We ran PBE on NaCaSbO3 (P63) and found that its cell volume V (12 atoms) is 194.2 Å³. We ran r2SCAN+rVV10 on Cs4NpS4 (I-42m) and found that its cell volume V is 709.2 Å³ and its number of atoms in the cell is 18.